DFT results

When C15 MgZn2 [Fd-3m, #227] is calculated with PW91, the unit-cell volume is 387.2 Å³ and the number of atoms in the cell is 24. We ran GGA-PBEsol on Si3P4 [P31c] and found that its volume of the conventional unit cell is 556.7 Å³ and its number of atoms in the cell is 28. When CuY [Pm-3m] is calculated with GGA-PBEsol, the cell volume (2 atoms) is 40.27 Å³ and the volume per atom is 20.14 Å³. We ran GGA-PBE on LuMn5Sn [Pnma, #62] and found that its cell volume (28 atoms) is 422.0 Å³. When CuTaS3 [Pnma, #62] is calculated with SevenNet-0 (machine-learned potential), the volume of the unit cell (Z = 4) is 404.1 Å³. When alpha-sodium hydroxide [Cmcm, #63] is calculated with GGA-PBEsol, the volume of the conventional unit cell is 124.8 Å³ and the number of atoms in the cell is 12. We ran GGA-PBE on Li2ZnSi [P63/mmc, #194] and found that its cell volume (8 atoms) is 126.2 Å³. We ran r2SCANh on KV2O4(IO3)3 [Ima2] and found that its cell volume V is 1144 Å³, its number of formula units Z is 4 and its volume per atom is 15.05 Å³. We ran r2SCAN meta-GGA on MgMn3Ni3Ir [R-3m, #166] and found that its unit cell volume (hexagonal axes, Z = 3) is 314.4 Å³. We ran MACE-MPA-0+D3(BJ) (machine-learned potential) on TaS2IBr [P-1, #2] and found that its conventional cell volume (Z = 2) is 250.8 Å³ and its volume per atom is 25.08 Å³. We ran r2SCAN meta-GGA on SrHf(PO4)2 [C2/m, #12] and found that its cell volume (24 atoms) is 332.6 Å³. When CuPt-ordered Ga0.5Al0.5As [R3m, #160] is calculated with GFN1-xTB (tight binding), the cell volume (hexagonal axes, 12 atoms) is 273.8 Å³. When Sc6Zr2O [C2/m] is calculated with r2SCAN meta-GGA, the unit cell volume is 383.9 Å³ and the number of atoms in the cell is 18. We ran optB88-vdW on RbPtO6Cl [P312] and found that its unit-cell volume (Z = 1) is 135.8 Å³. When PtHfMoS6 [P3m1, #156] is calculated with rev-vdW-DF2, the unit cell volume (9 atoms) is 174.8 Å³. When Sn2NiF6 [P-3, #147] is calculated with BEEF-vdW, the cell volume (9 atoms) is 139.2 Å³. When ScAlSiO5 [P21/c, #14] is calculated with r2SCAN meta-GGA, the unit cell volume is 361.3 Å³, the number of atoms in the cell is 32 and the volume per atom is 11.29 Å³. When Hf2ZrN [Cmmm, #65] is calculated with r2SCAN meta-GGA, the unit cell volume (8 atoms) is 141.2 Å³. We ran r2SCAN+rVV10 on Ti2TaS6 [C2/m, #12] and found that its volume of the unit cell is 357.3 Å³ and its number of atoms in the cell is 18. When PbSn2Te3 [Immm, #71] is calculated with PET-OMAD-S (machine-learned potential), the unit cell volume (Z = 2) is 381.6 Å³ and the volume per atom is 31.80 Å³. When Ca2Ti3O8 [C2/m, #12] is calculated with r2SCAN meta-GGA, the conventional cell volume (Z = 2) is 319.6 Å³ and the volume per atom is 12.29 Å³. We ran r2SCAN meta-GGA on ZrFe4Si2 [Pnnm, #58] and found that its unit cell volume (Z = 2) is 188.0 Å³ and its volume per atom is 13.43 Å³. We ran r2SCAN meta-GGA on ScGeSbTe4 [P21/m] and found that its volume of the unit cell (Z = 2) is 444.9 Å³ and its volume per atom is 31.78 Å³. We ran PET-OMat-S (machine-learned potential) on Hf3Zr2O10 [R-3m, #166] and found that its volume of the conventional unit cell (hexagonal axes) is 494.5 Å³, its number of formula units Z is 3 and its volume per atom is 10.99 Å³.